| compound | functional | remark | result |
|---|---|---|---|
| film of YH2 (110) on GaSb (110) | r2SCAN+rVV10 | this method failed a lab check: work of separation | ideal work of separation 1.04 J/m^2 |
| P42/mnm Ti2N(210) on P4/nmm PrOI(001) | r2SCAN+rVV10 | this method failed a lab check: work of separation | ideal work of separation 0.580 J/m^2 |
| Pnma PtSi(011) on Pm-3m LiTl(100) | r2SCAN+rVV10 | - | ideal work of separation 1.90 J/m^2; closest atomic contact across the interface 2.50 Å; ΔΦ (film relative to the substrate) 2.29 eV |
| Ga (010) coating on C40-type VSi2 (0001) | r2SCAN+rVV10 | - | ideal work of separation 2.17 J/m^2; interfacial work of adhesion (bounded above by 2γ of the metal) 2.17 J/m^2; vertical distance across the interface 2.12 Å |
| Co (0001) coating on HfO2 (−111) (baddeleyite type) | r2SCAN+rVV10 | this method failed a lab check: a work of adhesion's change between two substrates | ideal work of separation 1.41 J/m^2; interfacial work of adhesion (bounded above by 2γ of the metal) 1.41 J/m^2; wetting angle θ 117 degrees |
| P63/mmc Nb2GaC(0001) on R-3m Bi2Te2Se(0001) | r2SCAN+rVV10 | this method failed a lab check: work of separation | ideal work of separation 2.24 J/m^2 |
| film of Fe4N (110) on Pt5Se4 (001) | r2SCAN+rVV10 | - | ideal work of separation 2.56 J/m^2; closest atomic contact across the interface 2.47 Å; ΔΦ (film relative to the substrate) -1.32 eV |
| film of V (100) on Ba2SnO4 (001) | r2SCAN+rVV10 | this method failed a lab check: work of separation | ideal work of separation 1.31 J/m^2 |
| P-31m SrSb2O6(11-20) on R-3c Al2O3(01-12), fit 2 | r2SCAN+rVV10 | - | ideal work of separation 1.60 J/m^2; closest atomic contact across the interface 1.80 Å; interface dipole Δ 0.375 eV |
| film of cubic BN (100) on CaSe (100) | r2SCAN+rVV10 | - | ideal work of separation 0.61 J/m^2; closest atomic contact across the interface 2.22 Å; interface dipole Δ 1.11 eV |
| film of Ti3AlN (110) on Ir3Si (110) | r2SCAN+rVV10 | - | ideal work of separation 6.64 J/m^2; closest atomic contact across the interface 2.37 Å; ΔΦ (film relative to the substrate) -1.42 eV |
| film of Ti (10-11) on RhTe (10-10) | r2SCAN+rVV10 | - | ideal work of separation 3.47 J/m^2; closest atomic contact across the interface 2.43 Å; ΔΦ (film relative to the substrate) -0.65 eV |
| film of LaTe (100) on CdP2 (010) | r2SCAN+rVV10 | this method failed a lab check: work of separation | ideal work of separation 1.10 J/m^2 |
| Cd (0001) coating on ζ-Fe2N-type W2C (101) | r2SCAN+rVV10 | - | ideal work of separation 2.19 J/m^2; interfacial work of adhesion (bounded above by 2γ of the metal) 0.92 J/m^2; wetting angle θ 0 degrees; vertical distance across the interface 2.02 Å |
| film of FeSe2 (101) on YCuS2 (100) | r2SCAN+rVV10 | - | ideal work of separation 0.38 J/m^2; closest atomic contact across the interface 2.35 Å; interface dipole Δ -0.34 eV |
| film of SrZn2As2 (0001) on MgI2 (0001), coincidence cell 2 | r2SCAN+rVV10 | - | ideal work of separation 0.243 J/m^2; closest atomic contact across the interface 3.34 Å; interface dipole Δ 0.412 eV |